Calculated properties

r2SCAN meta-GGA gives Chevrel-phase Mo₃S₄ (112̄0) (terminated by S over MoS) a mean of the two principal surface stresses (tension positive) of 0.1 N/m.

r2SCAN meta-GGA predicts that AgCd₂AsI₂ in I4̄m2, no. 119 has a total magnetic moment per atom of 0.00 μ_B/atom.